Calculated properties

- Ga4 S7 Sn1 (Pc): DFT-r2SCAN ε(0) 14